First-principles data

1. Sm3Ga in Pm-3m: r2SCAN electron-phonon resistivity at 300 K 100 μΩ·cm
2. Ti2TaZrN4 in I4/mmm, #139: PBEsol electron-phonon resistivity at 300 K 23 μΩ·cm